Q: What does HSE06 give for Zr2PdNiZn2In2 [No. 115]?
A: The conventional cell volume is 137.4 Å³ and the number of formula units Z is 1.

Task: estimate the HSE06 result for Pt2Rh [No. 164].
Answer: unit cell volume 43.84 Å³, number of atoms in the cell 3 and volume per atom 14.61 Å³

Q: What does r2SCAN+rVV10 give for NaUBr4 [C2/m]?
A: The unit cell volume is 400.4 Å³, the number of formula units Z is 2 and the volume per atom is 33.37 Å³.

Q: What does SevenNet-0+D3(BJ) (machine-learned potential) give for cubic KTaO3?
A: The unit cell volume (Z = 1) is 64.44 Å³.